monoclinic ScInSi2O7 [C2, No. 5] was studied in LDA, where its average volume per atom equals 11.5 Å3/atom.

Within r2SCAN, Fe3InSnS2 [R-3m] is found to have an average volume per atom of 16.9 Å3/atom.